formula & symmetry & case & functional & remark & result \\
\hline
GaCr3Te6 & P3m1, No. 156 & - & r2SCAN+rVV10 & - & total spin magnetic moment with spin-orbit coupling 9.08 μB per formula unit \\
AgTeF6 & Fm-3m, No. 225 & - & DFT (r2SCAN) & - & DOS(EF) (with SOC) 0.18 per eV per atom \\
HfTaFeCoAs2(122) surface & Pmn2_1, No. 31 & no spin & DFT (r2SCAN) & may be polar & surface energy γ 2.24 J m⁻² \\
Nb3Ir2NiZnAl2 & Amm2, No. 38 & - & hybrid DFT (HSE06) & - & calculated band gap 0.00 eV \\